DFT results

Calculations on GaPdNiMg (F$\bar{4}$3m) with r²SCAN yield an unscreened Drude plasma frequency ħω_p of 7.09 eV, a lowest volume plasmon energy E$_{p}$ of 15.28 eV, a plasmonic figure of merit −ε′/ε″ at 633 nm of 0.37, an α$_{s}$ (opaque sample) of 34 %, a fraction of daylight transmitted by a 10-nm-thick film of 38 % and an average imaginary part of the interband relative permittivity (800–2500 nm) of 7.0. Calculations on Bi$_{2}$NiZr$_{3}$Hf$_{3}$ (P$\bar{6}$2m) with r²SCAN yield an unscreened Drude plasma frequency ħω_p of 3.09 eV, a minimum principal-axis bare plasma energy ħω_p,min of 1.36 eV, a lowest volume plasmon energy E$_{p}$ of 17.48 eV, an α$_{s}$ (opaque sample) of 47 %, a fraction of daylight transmitted by a 10-nm-thick film of 25 % and a hyperbolic bandwidth of 0.21 eV. With r²SCAN, we obtain for Ag$_{4}$BaF$_{12}$ (Im$\bar{3}$m) an unscreened Drude plasma frequency ħω_p of 3.75 eV, a lowest volume plasmon energy E$_{p}$ of 3.50 eV, a transparency window width above the plasmon energy of 3.47 eV, a plasmonic figure of merit −ε′/ε″ at 633 nm of 3.4, an α$_{s}$ (opaque sample) of 28 % and a fraction of daylight transmitted by a 10-nm-thick film of 88 %. Calculations on MgHfCu2 (P4/mmm) with r²SCAN yield an unscreened Drude plasma frequency ħω_p of 5.43 eV, a lowest volume plasmon energy E$_{p}$ of 12.41 eV, a plasmonic figure of merit −ε′/ε″ at 633 nm of 0.63, an α$_{s}$ (opaque sample) of 40 %, a fraction of daylight transmitted by a 10-nm-thick film of 37 % and a hyperbolic bandwidth of 0.00 eV. With r2SCAN+rVV10, we obtain for La$_{4}$ON$_{2}$ (R$\bar{3}$m) an unscreened Drude plasma frequency ħω_p of 2.92 eV, a minimum principal-axis bare plasma energy ħω_p,min of 1.90 eV, a lowest volume plasmon energy E$_{p}$ of 12.10 eV, a plasmonic figure of merit −ε′/ε″ at 633 nm of 0.44, an α$_{s}$ (opaque sample) of 51 % and a fraction of daylight transmitted by a 10-nm-thick film of 71 %. With r²SCAN, we obtain for IrRhScY (F$\bar{4}$3m) an unscreened Drude plasma frequency ħω_p of 3.96 eV, a lowest volume plasmon energy E$_{p}$ of 12.39 eV, a plasmonic figure of merit −ε′/ε″ at 633 nm of 0.80, an α$_{s}$ (opaque sample) of 38 %, a fraction of daylight transmitted by a 10-nm-thick film of 46 % and an average imaginary part of the interband relative permittivity (800–2500 nm) of 52. Calculations on CrVTi (Imma) with r²SCAN yield an unscreened Drude plasma frequency ħω_p of 3.94 eV, a minimum principal-axis bare plasma energy ħω_p,min of 3.58 eV, a lowest volume plasmon energy E$_{p}$ of 10.67 eV, a plasmonic figure of merit −ε′/ε″ at 633 nm of 0.07, an α$_{s}$ (opaque sample) of 37 % and a fraction of daylight transmitted by a 10-nm-thick film of 13 %. With r²SCAN, we obtain for Ir4Sn3Si (Pm) an unscreened Drude plasma frequency ħω_p of 5.18 eV, a minimum principal-axis bare plasma energy ħω_p,min of 3.63 eV, a lowest volume plasmon energy E$_{p}$ of 18.42 eV, a plasmonic figure of merit −ε′/ε″ at 633 nm of 0.14, an α$_{s}$ (opaque sample) of 44 % and a fraction of daylight transmitted by a 10-nm-thick film of 29 %. Calculations on Ga$_{2}$Ag$_{4}$Sc$_{3}$ (C2/m) with r²SCAN yield an unscreened Drude plasma frequency ħω_p of 4.11 eV, a minimum principal-axis bare plasma energy ħω_p,min of 3.40 eV, a lowest volume plasmon energy E$_{p}$ of 11.99 eV, a plasmonic figure of merit −ε′/ε″ at 633 nm of 0.36, an α$_{s}$ (opaque sample) of 40 % and a fraction of daylight transmitted by a 10-nm-thick film of 36 %. With r²SCAN, we obtain for Sr3Al3Ge2 (Cmcm) an unscreened Drude plasma frequency ħω_p of 2.40 eV, a minimum principal-axis bare plasma energy ħω_p,min of 1.23 eV, a lowest volume plasmon energy E$_{p}$ of 12.18 eV, an α$_{s}$ (opaque sample) of 54 %, a fraction of daylight transmitted by a 10-nm-thick film of 29 % and a hyperbolic bandwidth of 0.28 eV. Calculations on Sc6CO2N3 (C2/m) with r²SCAN yield an unscreened Drude plasma frequency ħω_p of 3.91 eV, a minimum principal-axis bare plasma energy ħω_p,min of 3.83 eV, a lowest volume plasmon energy E$_{p}$ of 1.44 eV, a transparency window width above the plasmon energy of 0.48 eV, an α$_{s}$ (opaque sample) of 61 % and a fraction of daylight transmitted by a 10-nm-thick film of 68 %. Calculations on Cu$_{3}$Pt$_{4}$ (R3) with r²SCAN yield an unscreened Drude plasma frequency ħω_p of 2.99 eV, a minimum principal-axis bare plasma energy ħω_p,min of 2.70 eV, a plasmonic figure of merit −ε′/ε″ at 633 nm of 0.65, an α$_{s}$ (opaque sample) of 29 %, a fraction of daylight transmitted by a 10-nm-thick film of 19 % and a hyperbolic bandwidth of 0.00 eV. Calculations on Ga$_{4}$MgCa (P$\bar{6}$m2) with r²SCAN yield an unscreened Drude plasma frequency ħω_p of 3.52 eV, a minimum principal-axis bare plasma energy ħω_p,min of 2.66 eV, a lowest volume plasmon energy E$_{p}$ of 13.51 eV, an α$_{s}$ (opaque sample) of 39 %, a fraction of daylight transmitted by a 10-nm-thick film of 7 % and a hyperbolic bandwidth of 0.12 eV. With r²SCAN, we obtain for Pd$_{2}$RhCa$_{4}$ (R$\bar{3}$m) an unscreened Drude plasma frequency ħω_p of 2.73 eV, a minimum principal-axis bare plasma energy ħω_p,min of 2.62 eV, a lowest volume plasmon energy E$_{p}$ of 9.77 eV, a plasmonic figure of merit −ε′/ε″ at 633 nm of 0.71, an α$_{s}$ (opaque sample) of 37 % and a fraction of daylight transmitted by a 10-nm-thick film of 38 %. Calculations on MgHfIr2 (P4/mmm) with r²SCAN yield an unscreened Drude plasma frequency ħω_p of 3.13 eV, a minimum principal-axis bare plasma energy ħω_p,min of 0.90 eV, a lowest volume plasmon energy E$_{p}$ of 16.85 eV, a plasmonic figure of merit −ε′/ε″ at 633 nm of 0.23, an α$_{s}$ (opaque sample) of 42 % and a fraction of daylight transmitted by a 10-nm-thick film of 24 %. Calculations on Zn$_{4}$Mg$_{4}$Ba$_{3}$ (Immm) with r²SCAN yield an unscreened Drude plasma frequency ħω_p of 3.25 eV, a minimum principal-axis bare plasma energy ħω_p,min of 2.95 eV, a lowest volume plasmon energy E$_{p}$ of 9.86 eV, a plasmonic figure of merit −ε′/ε″ at 633 nm of 0.59, an α$_{s}$ (opaque sample) of 32 % and a fraction of daylight transmitted by a 10-nm-thick film of 26 %.